Simulation summary

| compound | space group | method | remark | energy at which direct absorption first reaches 1 per micrometre [eV] | computed E_onset − Eg [eV] | energy at which direct absorption first reaches 10 per micrometre [eV] | 589 nm absorption coefficient due to k-conserving transitions [per μm] | theoretical maximum power conversion efficiency of a 0.5 μm thick solar cell from direct absorption [%] |
|---|---|---|---|---|---|---|---|---|
| Cs3PrSe6Tm2 | C2/m | r²SCAN+rVV10 shifted to the HSE06 gap | 4f levels left out | 3.25 | 0.68 | 3.37 | 0.00 | 2.2 |
| C14H16AlNS2 | P-1 | r²SCAN+rVV10 shifted to the HSE06 gap | - | 3.45 | 0.00 | 3.50 | 0.00 | 1.5 |